{"compound": "trigonal Zr2Sn2S5Se3", "space_group": "P3m1, No. 156", "system": "at p = 2 GPa", "method": "rev-vdW-DF2", "average volume per atom [Å3/atom]": 23}
{"compound": "tetragonal Mn2CoAl3", "space_group": "P4/mmm, No. 123", "method": "r²SCAN", "spectral reflectance R(λ) at 450 nm [%]": 46, "spectral reflectance R(λ) at 550 nm [%]": 48, "spectral reflectance R(λ) at 633 nm [%]": 52, "spectral reflectance R(λ) at 650 nm [%]": 52}
{"compound": "orthorhombic Ta2TiCN2", "space_group": "Ama2, No. 40", "method": "HSE06", "average volume per atom [Å3/atom]": 11}
{"compound": "orthorhombic MoCo", "space_group": "Pmma, No. 51", "method": "r²SCAN", "lowest q = 0 optical phonon frequency ν_opt (minus sign if imaginary) [cm^-1]": 86.53}
{"compound": "C4H12O3Si", "space_group": "P21/c", "method": "r2SCAN+rVV10 shifted to the HSE06 gap", "static refractive index n(0)": 1.56, "ε∞": 2.44, "index of refraction at 589 nm": 1.57, "birefringence Δn at long wavelengths": 0.024, "double refraction for 589 nm light": 0.025, "Abbe no.": 63}
{"compound": "MnRuPdSn", "space_group": "I-4m2", "method": "r2SCAN + SOC", "anisotropy constant K [MJ/m³]": 1.48, "E_MCA [meV per magnetic atom]": 0.58}
{"compound": "tetragonal Mg3Rh5P2", "space_group": "P4/mbm, No. 127", "method": "r²SCAN", "electric field gradient Vzz at P [×10²¹ V/m²]": -2.65, "asymmetry parameter of the electric field gradient at P": 0.57}
{"compound": "monoclinic Hg2Sb3Br", "space_group": "C2/c, No. 15", "method": "r2SCAN+rVV10 shifted to the HSE06 gap", "static refractive index n(0)": 3.58, "ε∞": 12.8, "index of refraction at 589 nm": 4.76, "birefringence Δn at long wavelengths": 0.271, "double refraction for 589 nm light": 0.578, "photon energy hν at the 1 per micron onset of direct absorption [eV]": 1.53}
{"compound": "Sr2ZnSi3", "space_group": "Fmmm", "method": "r²SCAN", "interband imaginary permittivity ε″ at 0.5 eV": 15, "interband imaginary permittivity ε″ at 0.75 eV": 17, "interband imaginary permittivity ε″ at 1 eV": 15, "interband imaginary permittivity ε″ at 1.25 eV": 13, "interband imaginary permittivity ε″ at 1.5 eV": 7.9, "interband imaginary permittivity ε″ at 2 eV": 4.5}
{"compound": "orthorhombic cadmium orthogermanate", "space_group": "Pbam, No. 55", "method": "PBEsol", "G_Hill [GPa]": 53.78, "VRH Young's modulus [GPa]": 145.6, "Hill-averaged Poisson ratio": 0.353, "polycrystalline P-wave velocity [km s⁻¹]": 5.658, "S-wave velocity of the polycrystalline material [km s⁻¹]": 2.694}
{"compound": "tetragonal Mg2HfS4", "space_group": "P4122, No. 91", "method": "r²SCAN", "electric field gradient Vzz at Hf [×10²¹ V/m²]": -1.75, "asymmetry parameter of the electric field gradient at Hf": 0.72, "Hf quadrupolar coupling constant CQ (absolute value) [MHz]": 143, "frequency of the uppermost Hf NQR line [MHz]": 28.9}
{"compound": "Sc2S3(001)/hexagonal BN(0001) junction", "method": "r2SCAN+rVV10 with HSE06 band edges", "valence band discontinuity ΔEv (positive if higher in Sc2S3) [eV]": 1.06, "conduction band discontinuity ΔEc (positive if higher in Sc2S3) [eV]": -2.52}
{"compound": "triclinic CaICl2", "space_group": "P-1, No. 2", "method": "r2SCAN+rVV10 shifted to the HSE06 gap", "static refractive index n(0)": 1.76, "ε∞": 3.11, "index of refraction at 589 nm": 1.84, "birefringence Δn at long wavelengths": 0.273, "double refraction for 589 nm light": 0.364, "photon energy hν at the 1 per micron onset of direct absorption [eV]": 2.05}
{"compound": "hexagonal HoCuGe", "space_group": "P63/mmc, No. 194", "system": "holes", "method": "HSE06", "S (900 K, doping 1e+18 cm⁻³) [uV/K]": -30, "S (900 K, doping 1e+19 cm⁻³) [uV/K]": -30, "S (900 K, doping 1e+20 cm⁻³) [uV/K]": -30, "S (900 K, doping 1e+21 cm⁻³) [uV/K]": -16}
{"compound": "rhombohedral MoH3F3", "space_group": "R3m, No. 160", "method": "DD-RSH-CAM", "theoretical electronic band gap [eV]": 5.7}
{"compound": "half-Heusler ZrRhSb", "method": "the RPA on a reaction (on r2SCAN's orbitals)", "RPA reaction energy for loss of solid Sb [eV per Sb atom]": 1.64}